| formula | space group | case | functional | result |
|---|---|---|---|---|
| Mg3Nb2O8 | #12 | at T = 300 K | r²SCAN | 50% thermal conductivity accumulation frequency at 100 nm grain size 100 cm⁻¹; 90% thermal conductivity accumulation frequency at 100 nm grain size 282 cm⁻¹ |
| CsNpV2O8 | #12 | - | r2SCAN+U | cesium electric field gradient (Vzz) -2.38 ×10²¹ V/m²; asymmetry parameter η of the Cs EFG tensor 0.31; magnitude of CQ(Cs) 0.197 MHz; highest ν_NQR(Cs) 0.042 MHz; vanadium electric field gradient (Vzz) 2.69 ×10²¹ V/m²; asymmetry parameter η of the V EFG tensor 0.97 |